* Li2HgRhF8 (Cmmm, No. 65): r2SCAN meta-GGA calculated VBM–CBM gap 0.5 eV